Computed values

compound, symmetry, theory, result
Mn2Si, Pnma, r²SCAN, site moments (Si) -0.15 μB
NaPuVBr6, P-31c, r2SCAN+U+rVV10, site moments (Pu) 4.82 μB; site moments (V) 2.58 μB
intermetallic Zr3TiZn8, #160, r²SCAN, site moments (Ti) 1.37 μB
Ca2CrF8 (calcium chromium fluoride), #2, r2SCAN+U, site moments (Cr) 1.61 μB
Tl2CeNp2S6, C2/m, r2SCAN+rVV10, site moments (Ce) 0.62 μB; site moments (Np) 3.44 μB
Gd2CI, #194, r²SCAN, site moments (Gd) 7.06 μB; site moments (C) -0.23 μB
PuAm4O10 (plutonium americium oxide), #139, r²SCAN, site moments (Pu) 3.52 μB
Cs3Ag2PuCl8 (cesium silver plutonium chloride), #12, r2SCAN+rVV10, site moments (Pu) 4.68 μB